Ge(100) (Fd-3m) with an InGaN2(100) (Pmc21) [wurtzite (11-20)] overlayer
functional: r2SCAN+rVV10
work of separation: 1.91 J/m²
shortest distance across: 1.91 Å
interface dipole: -0.678 eV

VNiPt2 (I4/mmm, #139)
functional: DFT-r2SCAN
mean spins with what they induce (V): 0.61 μB

Cd7(HPO4)2(PO4)2(SeO3)2 (P21/c, #14)
functional: DFT-r2SCAN
energy above hull: 0.0 meV/atom
cohesive energy: 4.27 eV/atom
density: 4.84 g/cm³

Ba4AuZn (P4/mmm, #123)
functional: r2SCAN+rVV10
permittivity at 633 nm (ε1): -5.0
permittivity at 633 nm (ε2): 8.7

titanite-type CaGe2O5 (C2/c, #15), ε = -3% along [010], all other strain components zero
functional: rigid-ion Morse (force field)
energy relative to the unstrained cell: 10.38 meV/atom
uniaxial stress, positive in tension: -9.566 GPa

FePd2Pt3 (Cmmm, #65)
functional: DFT-r2SCAN
volume: 14.8 Å³ per atom

TbBi2O4I (P4/mmm, #123)
functional: r2SCAN shifted to the HSE06 gap
refractive index at long wavelengths: 2.41
electronic permittivity: 5.83
refractive index at 589 nm: 2.56
birefringence at long wavelengths: 0.095
birefringence at 589 nm: 0.122
onset of direct absorption at 1 per μm: 2.68 eV

VGa (P4/mmm, #123), double counting: fixed, bands: r2scan, kelvin: 600
functional: r2SCAN+DMFT at 600 K with a fixed double counting
magnetic ions' share of the states at the poorer edge of the gap by DMFT, taken as 0 if there is no gap or a wide band sets it: 0.00 %

Cr8Rh (I4/mmm, #139), (101) surface, 10.8 Å thick layer
functional: DFT-PBEsol
surface energy: 3.39 J/m²

In4P2AsSb (P-42m)
functional: PET-OMAD-S (machine-learned potential)
shear modulus (Hill average): 25.57 GPa
Young's modulus (Hill average): 66.29 GPa
elastic constant C11: 76.52 GPa
elastic constant C12: 44.22 GPa
elastic constant C13: 42.39 GPa
elastic constant C33: 77.00 GPa

NiPd5As (P4/mmm)
functional: DFT-r2SCAN
energy of formation: -0.19 eV per atom

ScAg8 (I4/mmm, #139)
functional: DFT-r2SCAN
elastic constant (C11): 143 GPa
elastic constant (C12): 61.3 GPa
elastic constant (C13): 93.0 GPa
elastic constant (C33): 119 GPa
elastic constant (C44): 44.0 GPa
elastic constant (C66): 14.4 GPa

Ca2PtRhO6 (C2/m, #12)
functional: r2SCAN shifted to the HSE06 gap
refractive index at long wavelengths: 2.64
electronic permittivity: 6.98
refractive index at 589 nm: 3.72
birefringence at long wavelengths: 0.633
birefringence at 589 nm: 2.707
onset of direct absorption at 1 per μm: 2.07 eV

BaSi(PO4)2 (C2/m), at 600 K
functional: DFT-r2SCAN
lattice thermal conductivity within one 100 nm grain (a): 2.6 W/(m K)
lattice thermal conductivity within one 100 nm grain (b): 4.1 W/(m K)
lattice thermal conductivity within one 100 nm grain (c): 1.4 W/(m K)

LuIrAl2 (Cmcm, #63)
functional: DFT-r2SCAN
density: 9.597 g/cm³
mean distance to the nearest neighbour: 2.600 Å
lattice constant a: 4.141 Å
lattice constant b: 9.915 Å
lattice constant c: 7.098 Å
mean distance from Ir to its 9 nearest neighbours: 2.680 Å

alpha-quartz silicon dioxide (P3221, #154), complex of substitutional carbon on the silicon site and substitutional tin on the silicon site
functional: DFT-HSE06
binding energy (positive if they attract) (C_Si(+1) + Sn_Si(0) → C_Si–Sn_Si(+1)): 0.57 eV
binding energy (positive if they attract) (C_Si(0) + Sn_Si(0) → C_Si–Sn_Si(0)): 0.55 eV